Computed values

[r2SCAN meta-GGA] tetragonal W2Ag4CuNi intermetallic in #129: unit cell volume = 242.5 Å³, number of formula units Z = 2
[DFT (PBEsol)] tetragonal AuMn2Zn intermetallic in #119 (remark: not the ground state): unit cell volume (8 atoms) = 114.1 Å³
[r2SCAN+rVV10] Sn(NH3)ICl in P1: cell volume = 139.2 Å³, number of formula units Z = 1
[r2SCAN meta-GGA] Ce2ThO6 in Immm: cell volume V (18 atoms) = 248.9 Å³
[r2SCAN meta-GGA] tetragonal YPd12Bi3 intermetallic in #123: conventional cell volume (16 atoms) = 275.4 Å³
[DFT (PBE)] vysotskite (PdS) in P42/m: conventional cell volume = 282.7 Å³, number of formula units Z = 8
[DFT (PBEsol)] trigonal AgCu2In intermetallic in #156: volume of the unit cell (Z = 1) = 62.91 Å³
[rev-vdW-DF2] monoclinic CrF2 (chromium(II) fluoride) in #14: unit-cell volume = 79.50 Å³, number of formula units Z = 2
[r2SCANh] tetragonal cadmium beryllium tin oxide Cd7Be8SnO16 in #82: unit cell volume (Z = 2) = 666.9 Å³
[rigid-ion Morse (force field)] Sc4GeO8 in C2/m: cell volume (26 atoms) = 337.1 Å³, volume per atom = 12.97 Å³
[DFT (PBE)] orthorhombic WGeO4 in #52: unit cell volume = 328.4 Å³, number of atoms in the cell = 24, volume per atom = 13.69 Å³
[r2SCAN meta-GGA] tetragonal thallium telluride TlTe2 in #139: unit-cell volume = 224.0 Å³, number of atoms in the cell = 6
[rSCAN] rhombohedral bismuth aluminum oxide BiAlO3 in #160: volume of the conventional unit cell (hexagonal axes, Z = 3) = 166.0 Å³, volume per atom = 11.07 Å³
[DFT (PBE)] Cr3Si-type Nb3Sb: unit-cell volume (8 atoms) = 149.4 Å³, volume per atom = 18.68 Å³
[DFT (PBEsol)] rocksalt mercury sulfide: cell volume V (8 atoms) = 163.3 Å³
[AM05] CdLaCuGa2 in I-4m2: cell volume V (10 atoms) = 198.9 Å³, volume per atom = 19.89 Å³
[r2SCAN meta-GGA] monoclinic titanium oxide Ti5O2 in #15: volume of the conventional unit cell = 362.3 Å³, number of formula units Z = 4
[r2SCAN meta-GGA] rhombohedral Ca3Ni2Al7 intermetallic in #166: unit-cell volume (hexagonal axes, 36 atoms) = 671.0 Å³
[r2SCAN+rVV10] monoclinic In15WSe16S8 in #8: volume of the unit cell (Z = 2) = 2614 Å³
[HSE06 hybrid DFT] K8AgAuBr6 in Immm: cell volume V (32 atoms) = 1228 Å³, volume per atom = 38.36 Å³
[PET-OMat-S+D3(BJ) (machine-learned potential)] rhombohedral Cd4Mg3S6Se in #160: cell volume (hexagonal axes, Z = 3) = 1024 Å³
[r2SCAN+rVV10] rhombohedral SnSbTe3 in #148: volume of the unit cell (hexagonal axes, 30 atoms) = 1043 Å³, volume per atom = 34.77 Å³
[r2SCAN meta-GGA] rhombohedral MgCd4Se2Te3 in #160: volume of the unit cell (hexagonal axes) = 968.9 Å³, number of formula units Z = 3, volume per atom = 32.30 Å³
[DFT-LDA] tetragonal BaLaMg2 intermetallic in #123: cell volume V (4 atoms) = 129.8 Å³
[r2SCAN meta-GGA] rhombohedral Mg12Pt8Zn5 intermetallic in #160: volume of the conventional unit cell (hexagonal axes) = 1273 Å³, number of formula units Z = 3
[HSE06 hybrid DFT] cubic Co4Hf3V intermetallic in #229: volume of the conventional unit cell = 247.6 Å³, number of formula units Z = 2, volume per atom = 15.48 Å³
[DFT-LDA] tetragonal ordered Ta0.5Nb2.5Co in #139: cell volume V = 245.7 Å³, number of atoms in the cell = 16
[r2SCAN+rVV10] tetragonal Rb2AsCl5 in #107: unit cell volume = 478.6 Å³, number of formula units Z = 2
[PBE+D3(BJ)] 2H-tin disulfide in #164: unit cell volume (3 atoms) = 67.68 Å³, volume per atom = 22.56 Å³
[TM] rhombohedral Cu4SiP in #166 (remark: doubtful: the cell isn't fully relaxed): cell volume V (hexagonal axes, Z = 3) = 239.2 Å³
[DFT (PBEsol)] Co2C in Pnnm: unit cell volume (6 atoms) = 52.69 Å³
[r2SCAN+U] trigonal Cs2Ni2C6O15 in #163: unit cell volume = 743.0 Å³, number of formula units Z = 2, volume per atom = 14.86 Å³